{"compound": "KN3O4 (potassium dinitramide)", "space_group": "P2_1/c, no. 14", "method": "r²SCAN shifted to the HSE06 gap", "RI (long-wavelength limit)": 1.70, "high-frequency dielectric constant ε_∞": 2.88, "n(589 nm)": 1.74, "Δn(λ → ∞)": 0.337, "birefringence at 589 nm": 0.384, "constringence": 20}
{"compound": "Na2SrMg(PO4)2", "space_group": "C2/c, no. 15", "method": "r²SCAN shifted to the HSE06 gap", "RI (long-wavelength limit)": 1.61, "high-frequency dielectric constant ε_∞": 2.60, "n(589 nm)": 1.62, "Δn(λ → ∞)": 0.009, "birefringence at 589 nm": 0.009, "constringence": 81}